Computed values

formula & space group & measured & theory & remark & heat of formation [eV/atom] \\
\hline
Pt₂Zn₄GaSi & P6̄ & - & r2SCAN meta-GGA & - & -0.44 \\
BaCoN & P6₃/mmc & - & r2SCAN meta-GGA & - & -0.38 \\
BaMgRhZn₂ & P4/mmm & - & r2SCAN meta-GGA & - & -0.33 \\
CoIn & Pm3̄m & - & optPBE-vdW & - & 0.17 \\
ScTaGa & P4/nmm & - & r2SCAN meta-GGA & - & -0.44 \\
TiTa₂S₂Se₄ & P3m1 & - & MS2 & doubtful: it includes the strain energy of another functional's geometry & -0.96 \\
Rb₄US₅ & I4 & - & r2SCAN+rVV10 & - & -1.44 \\
VCrZn₄ & F4̄3m & - & r2SCAN meta-GGA & - & -0.10 \\
NaH & Fm-3m & formation enthalpy = -56.31 kJ/mol (rock salt) & LAK & - & -0.32 \\
BaCaPCl & R3m & - & r2SCAN+rVV10 & - & -1.94 \\
VHf₂Se₂S₄ & C2/m & - & HSE06 hybrid DFT & doubtful: it includes the strain energy of another functional's geometry & -1.40 \\
ilmenite-type MnTiO₃ & - & formation enthalpy = -1360.1 kJ/mol (pyrophanite, 298.15 K) & r2SCAN meta-GGA & - & -2.83 \\
Li₂SrMgCl₆ & R3 & - & r2SCAN meta-GGA & - & -2.29 \\
BaZnTi₂N₄ & P4/nmm & - & r2SCAN+rVV10 & - & -1.32 \\
Pt5Cu & Cmmm & - & HSE06 hybrid DFT & - & -0.13 \\
WSb₄ & C2/c & - & DFT-LDA & doubtful: it includes the strain energy of another functional's geometry & 0.31 \\
YZr2Co2 & I4/mmm & - & r2SCAN meta-GGA & doubtful: it includes the strain energy of another functional's geometry & -0.13 \\
BaSrBi & F-43m & - & r2SCAN+rVV10 & - & -0.90 \\
Fr₃BiO₄ & P1̄ & - & r2SCAN+rVV10 & - & -1.40 \\
Rb₃SbSe₃ & P2₁3 & - & r2SCAN meta-GGA & - & -1.13 \\
ordered P₂Se₀.₇₅S₀.₂₅ & P1 & - & r2SCAN+D4+SOC & doubtful: it includes the strain energy of another functional's geometry & -0.01 \\
Ti₂(SO₄)₃ & P1̄ & - & r2SCAN+U & - & -2.08 \\
ordered inverse spinel Zn₂TiO₄ & - & formation enthalpy = -1649.8 kJ/mol (tetragonal, 298 K) & r2SCAN meta-GGA & - & -2.36 \\
TlCr5Se8 & C2/m & - & HSEsol & - & -0.85 \\
Sc₄Mn₂In₃C₃ & C2/c & - & r2SCAN meta-GGA & - & -0.49 \\
LuCmSe₃ & Cmcm & - & r2SCAN+rVV10 & - & -2.08 \\
Ba₂AgPd₃Zn₄ & C222 & - & SevenNet-0 (machine-learned potential) & - & -0.46 \\
NdNpO₄ & R3̄m & - & r2SCAN meta-GGA & - & -3.57 \\
Hf3Zn2In & P4/mmm & - & r2SCAN meta-GGA & - & -0.21 \\
MgSc2Ta & Cmmm & - & r2SCAN meta-GGA & - & 0.05 \\
La₃Rh₄Sn₄ & I4̄3m & - & r2SCAN meta-GGA & - & -0.76 \\
BaLaAuTe₂Se & Cmcm & - & r2SCAN+rVV10 & - & -1.62 \\